Task: estimate the rev-vdW-DF2 result for orpiment (As$_2$S$_3$).
Answer: unit-cell volume (Z = 4) 453.4 Å³

Q: What does DFT (r2SCAN) give for hexagonal GdCl$_3$?
A: The unit-cell volume (Z = 2) is 196.4 Å³.

Task: estimate the DFT-PBEsol result for tetragonal BBiO$_4$ in I$\bar{4}$.
Answer: conventional cell volume 165.1 Å³ and number of formula units Z 2

Task: estimate the PET-MAD-S 1.6 (machine-learned potential) result for rhombohedral Au$_4$Cu in R$\bar{3}$m.
Answer: volume of the unit cell (hexagonal axes) 250.5 Å³ and number of atoms in the cell 15